Compound; Symmetry; System; Method; Remark; Result
LuInB2O6; R-3; -; DFT (PBEsol); -; bulk modulus 160 GPa
CuCrW2O8; C2/c; -; r2SCAN+U; -; "second-order elastic constant C11 238 GPa; second-order elastic constant C12 125 GPa; second-order elastic constant C13 125 GPa; second-order elastic constant C22 242 GPa; second-order elastic constant C23 127 GPa; second-order elastic constant C33 311 GPa"
AgZnCrF6; P-31c; -; r2SCAN+U; -; "main component V_zz of the EFG tensor at Ag -1.52 ×10²¹ V/m²; silver electric field gradient (EFG) asymmetry parameter 0.00; main component V_zz of the EFG tensor at Zn 2.12 ×10²¹ V/m²; zinc electric field gradient (EFG) asymmetry parameter 0.00; Zn quadrupolar coupling constant C_Q (absolute value) 6.25 MHz; max. NQR freq. (Zn) 1.87 MHz"
Al2Sn2O7; C2/c; -; HSE06 hybrid DFT; -; "optical permittivity ε_opt 3.08; wavenumber of the lowest optical phonon at the Γ point 88 cm⁻¹; highest zone-centre vibrational frequency including the LO shift 938 cm⁻¹"
cobalt(II) sulfate(110); Cmcm; top layer half a plane of Co, then O; r2SCAN+U; -; μ_loc (topmost Co atoms) 2.51 Bohr magnetons
Pd2PtAg; Cmmm; -; r2SCAN meta-GGA; -; "reflectivity for light of wavelength 450 nm 60 %; reflectivity for light of wavelength 550 nm 65 %; reflectivity for light of wavelength 633 nm 70 %; reflectivity for light of wavelength 650 nm 71 %"
spinel cobalt ferrite; Fd-3m; -; HSE06 hybrid DFT; -; cell volume per atom 10.7 A^3/atom
AuSb2O6; P42/mnm; -; r2SCAN meta-GGA; -; "minimum Sb–O interatomic distance 1.97 angstrom; minimum Au–O interatomic distance 2.15 angstrom"
SrRu2SiP; I4mm; -; PBEsol+DMFT; -; "largest lasting magnetic moment of any d shell in the paramagnetic regime 0.058 Bohr magnetons; largest instantaneous d-electron local moment 1.407 Bohr magnetons; m*/m_band 1.092"
Y8Ge5As; I-4; -; r2SCAN meta-GGA; -; second-order elastic constant C16 -1.3 GPa
SrNi2Si; Pmmn; (100) surface, 6.0 Å film; HSE12s; -; N(E) within ~0.2 eV of E_F 0.514 states/eV per atom
Sr2AuP; P21/m; gold-site calcium (Ca_Au); r2SCAN+rVV10, against HSE06's band edges; -; min(E_T − E_V, E_C − E_T) for the deepest defect level 0.24 eV
Sc2TeS; R-3m; -; SevenNet-l3i5 (machine-learned potential); -; lowest optical phonon frequency at Γ (imaginary shown as negative) 105.7 cm⁻¹
ZnV2O2F8; P-1; electrons; HSE06 + spin-orbit coupling; The electrons are so heavy that they may hop rather than move in bands, which the calculation assumes; "S at carrier concentration 1e+18 cm⁻³ and T = 300 K -822 uV/K; S at carrier concentration 1e+19 cm⁻³ and T = 300 K -624 uV/K; S at carrier concentration 1e+20 cm⁻³ and T = 300 K -426 uV/K; S at carrier concentration 1e+21 cm⁻³ and T = 300 K -229 uV/K"
Ta3W3B4; Amm2; -; r2SCAN meta-GGA; -; cell volume per atom 12.0 A^3/atom
FrHF2; I4/mcm; -; r2SCAN meta-GGA; -; conduction-band effective mass 0.43 m_e
RbAgMn2Br8; P-3; -; r2SCAN+U+rVV10; -; "Br 4p orbital occupancy per atom 5.5; centre of gravity of the occupied Br 4p states with respect to the Fermi energy -1.92 eV"
BiSiF7; P21; -; r2SCAN meta-GGA; -; "per-axis rms displacement of Bi atoms from equilibrium at 0 K 0.031 angstrom; per-axis rms displacement of Si atoms from equilibrium at 0 K 0.042 angstrom; per-axis rms displacement of F atoms from equilibrium at 0 K 0.065 angstrom"
NaLiFeI5; C2/c; -; r2SCAN+U+rVV10; -; "energy above hull (E_hull) 96 meV atom⁻¹; theoretical density 4.07 g/cm^3; E_form (SOC) -0.764 eV atom⁻¹"
cubic GaAs(100)/B1 LiF(100) junction; -; -; r2SCAN+rVV10 with HSE06 band edges; -; "valence-band offset (GaAs minus LiF) 5.81 eV; conduction-band offset (GaAs minus LiF) -4.74 eV"
Pb4SSe2Te; P4/mmm; ε_biax = -0.5% in the (001) plane; r2SCAN meta-GGA; -; lowest optical phonon frequency at Γ (imaginary shown as negative) -64.23 cm⁻¹
Ce4NpS10; I4/m; 237Np Mössbauer resonance; r2SCAN meta-GGA; -; Np Mössbauer shift δ (w.r.t. NpAl2) 2 mm/s
Sr2NpZrO6; C2/m; -; r2SCAN+U; -; "minimum Zr–O interatomic distance 2.10 angstrom; minimum Np–O interatomic distance 2.23 angstrom; minimum Sr–O interatomic distance 2.50 angstrom"
α-silver aluminate; -; -; HSE06 hybrid DFT; -; heat of formation -2.03 eV atom⁻¹